U2Co2Al (P4/mbm); r²SCAN; quadrupole coupling size (Al): 5.97 MHz; highest NQR line (Al): 1.79 MHz
Ta3ScC4 (Cmmm, orthorhombic); r²SCAN; permittivity at 633 nm (ε1): 1.3; permittivity at 633 nm (ε2): 6.3
AlGaIn2P4 (P-4m2, tetragonal); SCAN0; calculated smallest direct gap: 3.096 eV
Ca3BN3 (P4/mmm, tetragonal), hole transport; HSE06+SOC; Seebeck coefficient at 300 K (doping 1e+18 per cm³): 594 μV/K; Seebeck coefficient at 300 K (doping 1e+19 per cm³): 397 μV/K; Seebeck coefficient at 300 K (doping 1e+20 per cm³): 203 μV/K; Seebeck coefficient at 300 K (doping 1e+21 per cm³): 41 μV/K